{"compound": "AgAl2Ga8", "space_group": "P4/mmm, #123", "method": "r²SCAN", "shortest Ag–Ga distance [angstrom]": 2.75, "shortest Ga–Al distance [angstrom]": 2.83, "dNN(Ga–Ga) [angstrom]": 2.83}
{"compound": "orthorhombic bismuth metasilicate", "space_group": "Cmc2_1, #36", "method": "r²SCAN", "shortest Si–O distance [angstrom]": 1.61, "shortest Bi–O distance [angstrom]": 2.16}
{"compound": "Ti12InGa3", "space_group": "Pmmm", "method": "r²SCAN", "dNN(Ti–Ti) [angstrom]": 2.50, "shortest Ti–Ga distance [angstrom]": 2.79, "shortest Ti–In distance [angstrom]": 2.87}
{"compound": "AlCuRhSc", "space_group": "F-43m, #216", "method": "r²SCAN", "shortest Rh–Al distance [angstrom]": 2.68, "shortest Sc–Cu distance [angstrom]": 2.68, "shortest Sc–Rh distance [angstrom]": 2.68}
{"compound": "Mo3Nb3W2", "space_group": "Immm, #71", "method": "r²SCAN", "shortest W–Mo distance [angstrom]": 2.70, "shortest Nb–Mo distance [angstrom]": 2.77}
{"compound": "La2RhPtSi4", "space_group": "Amm2", "method": "r²SCAN", "dNN(Si–Si) [angstrom]": 2.42, "shortest Pt–Si distance [angstrom]": 2.43, "shortest Rh–Si distance [angstrom]": 2.43, "shortest La–Si distance [angstrom]": 3.18}
{"compound": "Li3Rh3GeO8", "space_group": "R-3m", "method": "r²SCAN", "shortest Ge–O distance [angstrom]": 1.91, "shortest Rh–O distance [angstrom]": 2.05, "shortest Li–O distance [angstrom]": 2.16}
{"compound": "CuILaP", "space_group": "R-3m, #166", "method": "r2SCAN+rVV10", "shortest Cu–P distance [angstrom]": 2.36, "shortest La–P distance [angstrom]": 2.88, "shortest La–I distance [angstrom]": 3.28}
{"compound": "CrPdPt2", "space_group": "P4/mmm", "method": "r²SCAN", "shortest Cr–Pt distance [angstrom]": 2.66, "dNN(Pd–Pd) [angstrom]": 2.74}
{"compound": "Ir12NiRh3", "space_group": "P4/mmm, #123", "method": "r²SCAN", "dNN(Ir–Ir) [angstrom]": 2.68, "shortest Ni–Ir distance [angstrom]": 2.68, "shortest Rh–Ir distance [angstrom]": 2.70}
{"compound": "Co3Hf2Si5", "space_group": "Cmc2_1, #36", "method": "r²SCAN", "shortest Co–Si distance [angstrom]": 2.22, "shortest Hf–Co distance [angstrom]": 2.50, "shortest Hf–Si distance [angstrom]": 2.70}
{"compound": "Al4NiRh2", "space_group": "R-3m, #166", "method": "r²SCAN", "shortest Rh–Al distance [angstrom]": 2.46, "shortest Ni–Al distance [angstrom]": 2.58}
{"compound": "Mg2O4Ru", "space_group": "P4_122, #91", "method": "r²SCAN", "shortest Mg–O distance [angstrom]": 1.96, "shortest Ru–O distance [angstrom]": 1.98}
{"compound": "Na2O6Pt2Zn", "space_group": "C2/m, #12", "method": "r²SCAN", "shortest Pt–O distance [angstrom]": 2.03, "shortest Zn–O distance [angstrom]": 2.06, "shortest Na–O distance [angstrom]": 2.39}
{"compound": "VS2", "space_group": "R-3m", "method": "r2SCAN+rVV10", "shortest V–S distance [angstrom]": 2.35}
{"compound": "As2C2Ti3V", "space_group": "P3m1, #156", "method": "r²SCAN", "shortest V–C distance [angstrom]": 2.11, "shortest Ti–C distance [angstrom]": 2.15, "shortest V–As distance [angstrom]": 2.52, "shortest Ti–As distance [angstrom]": 2.61}
{"compound": "Al12FMg16", "space_group": "Cm, #8", "method": "r²SCAN", "shortest Al–F distance [angstrom]": 1.93, "shortest Mg–F distance [angstrom]": 2.01, "dNN(Al–Al) [angstrom]": 2.67, "shortest Mg–Al distance [angstrom]": 2.84}
{"compound": "GeNi3Y3", "space_group": "C2/m, #12", "method": "r²SCAN", "shortest Ni–Ge distance [angstrom]": 2.37, "dNN(Ni–Ni) [angstrom]": 2.39, "shortest Y–Ni distance [angstrom]": 2.88}
{"compound": "TlPu2I6", "space_group": "P-31m", "method": "r2SCAN+U", "shortest Pu–I distance [angstrom]": 3.18, "shortest Tl–I distance [angstrom]": 3.52}
{"compound": "Mn2Se4Sn", "space_group": "Pnma, #62", "method": "r2SCAN+rVV10", "shortest Sn–Se distance [angstrom]": 2.51, "shortest Mn–Se distance [angstrom]": 2.62}
{"compound": "As2ClLa3O7", "space_group": "P4_2/mnm, #136", "method": "r²SCAN", "shortest As–O distance [angstrom]": 1.76, "shortest La–O distance [angstrom]": 2.36, "shortest La–Cl distance [angstrom]": 2.97}
{"compound": "C10H9BrCuNS", "space_group": "P-1", "method": "r2SCAN+rVV10", "shortest H–C distance [angstrom]": 1.08, "dNN(C–C) [angstrom]": 1.33, "shortest N–C distance [angstrom]": 1.34, "shortest C–S distance [angstrom]": 1.72, "shortest Cu–C distance [angstrom]": 1.85, "shortest Cu–Br distance [angstrom]": 2.35}
{"compound": "Gd2Sc2Si2C", "space_group": "I4/mmm", "method": "r²SCAN", "shortest Sc–C distance [angstrom]": 2.20, "shortest Gd–C distance [angstrom]": 2.51, "shortest Sc–Si distance [angstrom]": 2.96}
{"compound": "C16H24N2NiO14S2", "space_group": "P-1, #2", "method": "r2SCAN+rVV10", "shortest H–O distance [angstrom]": 0.97, "shortest H–C distance [angstrom]": 1.08, "shortest N–O distance [angstrom]": 1.24, "shortest C–O distance [angstrom]": 1.26, "dNN(C–C) [angstrom]": 1.37, "shortest C–S distance [angstrom]": 1.73}